First-principles data

With r²SCAN+rVV10, we obtain for Rh4Pt2Hg7Pb5 in Cm, #8 a cell volume of 761.4 Å³ and a number of formula units Z of 2.
With MS-PBEl, we obtain for CaMgLa4Se5S in Pm, #6 a cell volume (12 atoms) of 319.1 Å³.
Calculations on Ga3AlO6 in P-1, #2 with r²SCAN yield a cell volume of 203.4 Å³ and a number of atoms in the cell of 20.
Calculations on Si in Pm-3m, #221 with GFN1-xTB (tight binding) yield a cell volume (1 atom) of 17.43 Å³.
With GGA-PBEsol, we obtain for MgSn2 in C2/m, #12 a cell volume of 294.6 Å³, a number of atoms in the cell of 12 and a volume per atom of 24.55 Å³.
With LDA, we obtain for double perovskite Sr2AlTaO6 in Fm-3m, #225 a cell volume of 456.7 Å³ and a number of formula units Z of 4.
Calculations on Ti2VAu in Ama2, #40 with r²SCAN yield a cell volume of 249.6 Å³ and a number of formula units Z of 4.
With r²SCAN+rVV10, we obtain for Ag2Ba3O5Br in P4/mmm a cell volume (Z = 1) of 211.4 Å³ and a volume per atom of 19.22 Å³.
With GGA-PBEsol, we obtain for BaMgSi in P4/nmm, #129 a cell volume of 163.3 Å³, a number of atoms in the cell of 6 and a volume per atom of 27.21 Å³.
Calculations on Ta3VN4O4 in Cm with RPBE yield a cell volume (24 atoms) of 322.8 Å³.
Calculations on C12H14CoN4O6S2 in P2_1/c, #14 with r²SCAN+rVV10 yield a cell volume (78 atoms) of 854.1 Å³.
With PBE+D3(BJ), we obtain for Ga2TeSe in P-6m2 a cell volume of 217.9 Å³, a number of formula units Z of 2 and a volume per atom of 27.24 Å³.